{"compound": "CoCaLiF₆", "space_group": "C2/c", "method": "r²SCAN+U", "theoretical band-gap energy [eV]": 2.49}
{"compound": "Zn₄Cs₃Sb₅O₁₈", "space_group": "C2", "method": "r²SCAN+rVV10", "volume [Å³/atom]": 17.4}
{"compound": "potassium dichloroiodate", "space_group": "P6₃/mmc", "method": "PBE", "ρ_calc [g/cm³]": 2.29, "energy above the lowest-energy combination of other phases [meV atom⁻¹]": 27, "cohesive energy E_c [eV atom⁻¹]": 2.36}
{"compound": "ZrHfBSi", "space_group": "P4/mmm", "method": "LDA", "near-Fermi-level density of states (DOS, window half-width ≈ 0.2 eV) [states/eV per atom]": 0.380, "Fermi velocity averaged over the Fermi surface [10⁵ m/s]": 6.832}